Calculated properties

crystal, symmetry, method, result
K2CaSi2O5(CO3), "P6_322, #182", r2SCAN shifted to the HSE06 gap, direct absorption onset at α = 1 μm⁻¹ 6.98 eV; theoretical blueshift of the absorption onset from the bandgap 1.23 eV; direct absorption onset at α = 10 μm⁻¹ 8.64 eV; absorption coefficient at 589 nm from direct transitions 0.00 per μm; ideal PCE at 0.5 μm absorber thickness (direct transitions only) 0.0 %
K2CrF5, C2/c, r2SCAN+U shifted to the HSE06 gap, direct absorption onset at α = 1 μm⁻¹ 6.92 eV; theoretical blueshift of the absorption onset from the bandgap 1.63 eV; direct absorption onset at α = 10 μm⁻¹ 8.03 eV; absorption coefficient at 589 nm from direct transitions 0.00 per μm; ideal PCE at 0.5 μm absorber thickness (direct transitions only) 0.0 %
Li2Ca4Si4O13, P-1, r2SCAN shifted to the HSE06 gap, direct absorption onset at α = 1 μm⁻¹ 6.98 eV; theoretical blueshift of the absorption onset from the bandgap 0.69 eV; direct absorption onset at α = 10 μm⁻¹ 7.93 eV; absorption coefficient at 589 nm from direct transitions 0.00 per μm; ideal PCE at 0.5 μm absorber thickness (direct transitions only) 0.0 %
C10H5ClO3, P-1, r2SCAN+rVV10 shifted to the HSE06 gap, direct absorption onset at α = 1 μm⁻¹ 4.08 eV; theoretical blueshift of the absorption onset from the bandgap 0.23 eV; direct absorption onset at α = 10 μm⁻¹ 4.48 eV; absorption coefficient at 589 nm from direct transitions 0.00 per μm; ideal PCE at 0.5 μm absorber thickness (direct transitions only) 0.0 %
C7H13NO4, Pc, r2SCAN+rVV10 shifted to the HSE06 gap, direct absorption onset at α = 1 μm⁻¹ 6.64 eV; theoretical blueshift of the absorption onset from the bandgap 0.03 eV; direct absorption onset at α = 10 μm⁻¹ 6.71 eV; absorption coefficient at 589 nm from direct transitions 0.00 per μm; ideal PCE at 0.5 μm absorber thickness (direct transitions only) 0.0 %
BaMg2ZnSe4, "Cmcm, #63", r2SCAN+rVV10 shifted to the HSE06 gap, direct absorption onset at α = 1 μm⁻¹ 3.15 eV; theoretical blueshift of the absorption onset from the bandgap 0.47 eV; direct absorption onset at α = 10 μm⁻¹ 3.91 eV; absorption coefficient at 589 nm from direct transitions 0.00 per μm; ideal PCE at 0.5 μm absorber thickness (direct transitions only) 2.7 %
MgZnZrO4, "Imma, #74", r2SCAN shifted to the HSE06 gap, direct absorption onset at α = 1 μm⁻¹ 4.95 eV; theoretical blueshift of the absorption onset from the bandgap 0.04 eV; direct absorption onset at α = 10 μm⁻¹ 6.18 eV; absorption coefficient at 589 nm from direct transitions 0.00 per μm; ideal PCE at 0.5 μm absorber thickness (direct transitions only) 0.0 %
CaBr2·4H2O, "P-1, #2", r2SCAN+rVV10 shifted to the HSE06 gap, direct absorption onset at α = 1 μm⁻¹ 5.88 eV; theoretical blueshift of the absorption onset from the bandgap 0.09 eV; direct absorption onset at α = 10 μm⁻¹ 6.81 eV; absorption coefficient at 589 nm from direct transitions 0.00 per μm; ideal PCE at 0.5 μm absorber thickness (direct transitions only) 0.0 %
BaPbCr2O8, "C2/m, #12", r2SCAN shifted to the HSE06 gap, direct absorption onset at α = 1 μm⁻¹ 3.54 eV; theoretical blueshift of the absorption onset from the bandgap 0.19 eV; direct absorption onset at α = 10 μm⁻¹ 3.59 eV; absorption coefficient at 589 nm from direct transitions 0.00 per μm; ideal PCE at 0.5 μm absorber thickness (direct transitions only) 1.1 %
RbPbLaBr6, "P-31c, #163", r2SCAN shifted to the HSE06 gap with spin–orbit coupling, direct absorption onset at α = 1 μm⁻¹ 4.72 eV; theoretical blueshift of the absorption onset from the bandgap 0.01 eV; direct absorption onset at α = 10 μm⁻¹ 4.72 eV; absorption coefficient at 589 nm from direct transitions 0.00 per μm; ideal PCE at 0.5 μm absorber thickness (direct transitions only) 0.0 %
C18H9Cl2N3O3, "P-1, #2", r2SCAN+rVV10 shifted to the HSE06 gap, direct absorption onset at α = 1 μm⁻¹ 3.98 eV; theoretical blueshift of the absorption onset from the bandgap 0.06 eV; direct absorption onset at α = 10 μm⁻¹ 4.17 eV; absorption coefficient at 589 nm from direct transitions 0.00 per μm; ideal PCE at 0.5 μm absorber thickness (direct transitions only) 0.0 %
cobalt(III) phosphate, "Pna2_1, #33", r2SCAN+U shifted to the HSE06 gap, direct absorption onset at α = 1 μm⁻¹ 3.18 eV; theoretical blueshift of the absorption onset from the bandgap 0.00 eV; direct absorption onset at α = 10 μm⁻¹ 3.30 eV; absorption coefficient at 589 nm from direct transitions 0.00 per μm; ideal PCE at 0.5 μm absorber thickness (direct transitions only) 2.9 %
C6H6N10O10, "P2_1/c, #14", r2SCAN+rVV10 shifted to the HSE06 gap, direct absorption onset at α = 1 μm⁻¹ 2.90 eV; theoretical blueshift of the absorption onset from the bandgap 0.02 eV; direct absorption onset at α = 10 μm⁻¹ 2.97 eV; absorption coefficient at 589 nm from direct transitions 0.00 per μm; ideal PCE at 0.5 μm absorber thickness (direct transitions only) 5.6 %
hexagonal Li2O2, P63/mmc, r2SCAN shifted to the HSE06 gap, direct absorption onset at α = 1 μm⁻¹ 4.46 eV; theoretical blueshift of the absorption onset from the bandgap 0.02 eV; absorption coefficient at 589 nm from direct transitions 0.00 per μm; ideal PCE at 0.5 μm absorber thickness (direct transitions only) 0.0 %
C10H12CdN10O4S2, "P2_1/c, #14", r2SCAN+rVV10 shifted to the HSE06 gap, direct absorption onset at α = 1 μm⁻¹ 5.04 eV; theoretical blueshift of the absorption onset from the bandgap 0.02 eV; direct absorption onset at α = 10 μm⁻¹ 5.76 eV; absorption coefficient at 589 nm from direct transitions 0.00 per μm; ideal PCE at 0.5 μm absorber thickness (direct transitions only) 0.0 %
vanadium oxytrifluoride, "P4_1, #76", r2SCAN shifted to the HSE06 gap, direct absorption onset at α = 1 μm⁻¹ 5.22 eV; theoretical blueshift of the absorption onset from the bandgap 0.08 eV; direct absorption onset at α = 10 μm⁻¹ 5.39 eV; absorption coefficient at 589 nm from direct transitions 0.00 per μm; ideal PCE at 0.5 μm absorber thickness (direct transitions only) 0.0 %
PbLuF5, "C2/c, #15", r2SCAN shifted to the HSE06 gap, direct absorption onset at α = 1 μm⁻¹ 6.76 eV; theoretical blueshift of the absorption onset from the bandgap 0.24 eV; direct absorption onset at α = 10 μm⁻¹ 7.00 eV; absorption coefficient at 589 nm from direct transitions 0.00 per μm; ideal PCE at 0.5 μm absorber thickness (direct transitions only) 0.0 %
RbCuGaF6, "C2, #5", r2SCAN shifted to the HSE06 gap, direct absorption onset at α = 1 μm⁻¹ 4.77 eV; theoretical blueshift of the absorption onset from the bandgap 0.04 eV; direct absorption onset at α = 10 μm⁻¹ 7.54 eV; absorption coefficient at 589 nm from direct transitions 0.00 per μm; ideal PCE at 0.5 μm absorber thickness (direct transitions only) 0.0 %
Ba2LaPaO6, P21/c, r2SCAN shifted to the HSE06 gap, direct absorption onset at α = 1 μm⁻¹ 6.10 eV; theoretical blueshift of the absorption onset from the bandgap 0.80 eV; direct absorption onset at α = 10 μm⁻¹ 6.43 eV; absorption coefficient at 589 nm from direct transitions 0.00 per μm; ideal PCE at 0.5 μm absorber thickness (direct transitions only) 0.0 %
Na6BeS4, P63mc, r2SCAN shifted to the HSE06 gap, direct absorption onset at α = 1 μm⁻¹ 3.62 eV; theoretical blueshift of the absorption onset from the bandgap 0.15 eV; direct absorption onset at α = 10 μm⁻¹ 4.38 eV; absorption coefficient at 589 nm from direct transitions 0.00 per μm; ideal PCE at 0.5 μm absorber thickness (direct transitions only) 1.0 %
C8H24FeGe4N2S10, "I-4, #82", r2SCAN+rVV10 shifted to the HSE06 gap, direct absorption onset at α = 1 μm⁻¹ 3.20 eV; theoretical blueshift of the absorption onset from the bandgap 0.16 eV; direct absorption onset at α = 10 μm⁻¹ 3.33 eV; absorption coefficient at 589 nm from direct transitions 0.00 per μm; ideal PCE at 0.5 μm absorber thickness (direct transitions only) 2.0 %
C12H10N2O5Pb, Cc, r2SCAN+rVV10 shifted to the HSE06 gap, direct absorption onset at α = 1 μm⁻¹ 4.23 eV; theoretical blueshift of the absorption onset from the bandgap 0.08 eV; direct absorption onset at α = 10 μm⁻¹ 4.93 eV; absorption coefficient at 589 nm from direct transitions 0.00 per μm; ideal PCE at 0.5 μm absorber thickness (direct transitions only) 0.0 %
ScCrBr6, "P-31c, #163", r2SCAN+U+rVV10 shifted to the HSE06 gap, direct absorption onset at α = 1 μm⁻¹ 3.30 eV; theoretical blueshift of the absorption onset from the bandgap 0.09 eV; direct absorption onset at α = 10 μm⁻¹ 3.33 eV; absorption coefficient at 589 nm from direct transitions 0.00 per μm; ideal PCE at 0.5 μm absorber thickness (direct transitions only) 2.2 %
HfZrSi2O8, I-4m2, r2SCAN shifted to the HSE06 gap, direct absorption onset at α = 1 μm⁻¹ 6.93 eV; theoretical blueshift of the absorption onset from the bandgap 0.39 eV; direct absorption onset at α = 10 μm⁻¹ 7.01 eV; absorption coefficient at 589 nm from direct transitions 0.00 per μm; ideal PCE at 0.5 μm absorber thickness (direct transitions only) 0.0 %